DFT results

Crystal, Symmetry, Functional, Result
monoclinic CuF2, #14, B3LYP, unit cell volume 72.96 Å³; number of atoms in the cell 6
Sc2Rh5SnSi2, P4/mbm, r²SCAN, cell volume V (Z = 2) 311.6 Å³; volume per atom 15.58 Å³
vacancy-ordered double perovskite Cs2WCl6, #225, r²SCAN, volume of the conventional unit cell (36 atoms) 1097 Å³; volume per atom 30.47 Å³
TiSn3Sb5, #218, r2SCAN+rVV10, unit cell volume (Z = 8) 1965 Å³; volume per atom 27.29 Å³
CaPtO3, Cmcm, SCAN, unit-cell volume 226.6 Å³; number of atoms in the cell 20; volume per atom 11.33 Å³
Ge3S5Se, #146, rev-vdW-DF2, unit-cell volume (hexagonal axes) 548.2 Å³; number of atoms in the cell 27
BeMn2O4, #62, HSE, conventional cell volume (Z = 4) 264.6 Å³; volume per atom 9.450 Å³
SrCaS4, #125, GGA-PBEsol, conventional cell volume (12 atoms) 259.3 Å³
TaNbW2S8, #65, GFN1-xTB (tight binding), cell volume V 453.3 Å³; number of formula units Z 2
CaSi2Sb, #2, r²SCAN, unit cell volume 1248 Å³; number of formula units Z 12; volume per atom 25.99 Å³
Ag2Pd3Sn2, #160, PET-OMAD-S (machine-learned potential), conventional cell volume (hexagonal axes) 375.4 Å³; number of formula units Z 3
VMoN2, #156, MACE-MPA-0 (machine-learned potential), unit cell volume (Z = 2) 75.66 Å³
In2AsSb, C2/m, r²SCAN, cell volume V 204.4 Å³; number of formula units Z 2
Zr6C2B, #162, r2SCAN+SOC, cell volume (Z = 1) 161.5 Å³
ScLa, #129, LDA, unit cell volume (4 atoms) 109.9 Å³; volume per atom 27.47 Å³
LaCd2Ge2, #164, r²SCAN, unit cell volume (5 atoms) 125.2 Å³
Hf3IrAl3Si2, #189, GGA-PBEsol, volume of the unit cell (9 atoms) 146.5 Å³
K2SnSe2S, #12, r2SCAN+rVV10, cell volume V 773.0 Å³; number of atoms in the cell 24
Fe2Al, #139, PET-OMat-S (machine-learned potential), cell volume (6 atoms) 72.37 Å³; volume per atom 12.06 Å³
Na2CoTeO6, #9, r2SCAN+U, unit-cell volume 466.4 Å³; number of formula units Z 4
Ti3Au2ZnGa6, P4/mmm, r2SCAN+rVV10, cell volume V (Z = 1) 185.0 Å³
Mn2NiAgAl4, #47, GGA-PBE, volume of the unit cell 109.3 Å³; number of atoms in the cell 8
NbRh2Cu, Fm-3m, HSE, volume of the unit cell 225.3 Å³; number of formula units Z 4
Sn3Pb5, #215, SCAN, unit cell volume (8 atoms) 305.6 Å³